At the LDA level, TaO2H [R3m] shows a unit cell volume (hexagonal axes, Z = 3) of 114.0 Å³.
At the PET-OMAD-S (machine-learned potential) level, Ti4PdPt3SnSi3 [R3m] shows a unit cell volume (hexagonal axes) of 620.8 Å³ and a number of atoms in the cell of 36.